Calculated properties

1. CaGa₂Ge (Pnma, orthorhombic): DFT-r2SCAN bulk resistivity times mean free path along the axis where the product is largest 92.4 ×10⁻¹⁶ Ω m²
2. ZrCuInGa (Pmmm): DFT-r2SCAN bulk resistivity times mean free path along the axis where the product is largest 24.1 ×10⁻¹⁶ Ω m²
3. Nb₃GeB (Cmcm, orthorhombic): DFT-r2SCAN bulk resistivity times mean free path along the axis where the product is largest 26.6 ×10⁻¹⁶ Ω m²
4. Rh₂TaIn (I4/mmm, tetragonal): DFT-r2SCAN bulk resistivity times mean free path along the axis where the product is largest 36.2 ×10⁻¹⁶ Ω m²
5. CaY₂In (P4/mmm, tetragonal): DFT-r2SCAN bulk resistivity times mean free path along the axis where the product is largest 53.2 ×10⁻¹⁶ Ω m²
6. Ni₃Cu (R3̄m, rhombohedral): DFT-r2SCAN bulk resistivity times mean free path along the axis where the product is largest 7.46 ×10⁻¹⁶ Ω m², spin polarization P of the electric current 41 %
7. VPd₅Zn₄ (P4/mmm, tetragonal): DFT-r2SCAN bulk resistivity times mean free path along the axis where the product is largest 23.6 ×10⁻¹⁶ Ω m²
8. Ta4Nb4W (I4/mmm): DFT-r2SCAN bulk resistivity times mean free path along the axis where the product is largest 8.36 ×10⁻¹⁶ Ω m²
9. Ni4Zn3 (R-3): DFT-r2SCAN bulk resistivity times mean free path along the axis where the product is largest 15.0 ×10⁻¹⁶ Ω m²
10. Hf₃Nb₂Ga₃ (P6₃/mcm, hexagonal): DFT-r2SCAN bulk resistivity times mean free path along the axis where the product is largest 36.1 ×10⁻¹⁶ Ω m²
11. Ca₄Pd₄Si₃ (C2/c, monoclinic): DFT-r2SCAN bulk resistivity times mean free path along the axis where the product is largest 39.8 ×10⁻¹⁶ Ω m²
12. Mn₂FeSi (Pmmm, orthorhombic): DFT-r2SCAN bulk resistivity times mean free path along the axis where the product is largest 71.9 ×10⁻¹⁶ Ω m²